Simulation summary

We ran r²SCAN on ordered Zr₀.₂Ti₀.₈Mn (P4/mmm) and found that its unit cell volume is 151.6 Å³, its number of atoms in the cell is 10 and its volume per atom is 15.16 Å³. When Ti₂Ru (Fm3̄m) is calculated with GGA-PBE, the volume of the conventional unit cell (12 atoms) is 217.3 Å³ and the volume per atom is 18.11 Å³.